Calculated properties

Formula  Symmetry  Functional  Result
AlV₂As₃  Cm  r²SCAN+rVV10  ρ 6.27 g/cm^3; energy above the convex hull of competing phases 260 meV per atom; cohesive energy (E_coh) 4.19 eV atom⁻¹; Fermi-level density of states 0.34 per eV per atom
TlRb₃Br₄  I4/mmm  r²SCAN+rVV10  VB1–VB2 splitting 1.09 eV